Calculated properties

SCAN+rVV10 gives Sc2SeS [R3m] a volume of the conventional unit cell (hexagonal axes, 12 atoms) of 229.4 Å³.
r²SCAN predicts that Ba4Sn2Bi5 [P2/m] has a volume of the unit cell (11 atoms) of 421.7 Å³.
PET-MAD-S 1.6 (machine-learned potential) gives LaRu3Si2 [P6/mmm] a volume of the unit cell of 100.0 Å³ and a number of atoms in the cell of 6.
r²SCAN gives RbTa2O5 [Cmmm] a unit-cell volume (16 atoms) of 203.7 Å³ and a volume per atom of 12.73 Å³.
r²SCAN gives Y4InGaN6 [P2/m] a unit cell volume of 161.0 Å³ and a number of formula units Z of 1.
N12 predicts that CsRb2At3 [P-3m1] has a cell volume of 348.0 Å³ and a number of atoms in the cell of 6.
GGA-PBEsol predicts that NaHgAs3O6 [R3] has a cell volume (hexagonal axes, 33 atoms) of 617.8 Å³ and a volume per atom of 18.72 Å³.
r²SCAN predicts that Ti2OsIr2Ge2 [I-42d] has a unit cell volume of 431.5 Å³ and a number of atoms in the cell of 28.
rev-vdW-DF2 gives MoReSe4 [P-6m2] a volume of the unit cell (6 atoms) of 121.6 Å³.
r²SCAN predicts that Sr2Ru3O8 [C2/m] has a volume of the conventional unit cell of 359.6 Å³ and a number of formula units Z of 2.
GGA-PBEsol gives Nb3CrRu4 [Im-3m] a unit cell volume of 238.8 Å³ and a number of atoms in the cell of 16.
LDA predicts that ordered ZnS0.6Se0.4 [R3m] has a unit-cell volume (hexagonal axes, 30 atoms) of 595.5 Å³.
r2SCAN+rVV10 predicts that TlPt2Se3 [P-3m1] has a unit cell volume (Z = 2) of 276.2 Å³ and a volume per atom of 23.02 Å³.
r²SCAN gives Ba2Bi2O5 [Pbam] a volume of the unit cell of 326.3 Å³, a number of formula units Z of 2 and a volume per atom of 18.13 Å³.
rev-vdW-DF2 gives Ba3Bi2TeO9 [P-3c1] a unit cell volume of 497.7 Å³ and a number of formula units Z of 2.
PBE+U predicts that Gd3CuSiS7 [P63] has a unit cell volume of 499.0 Å³ and a number of atoms in the cell of 24.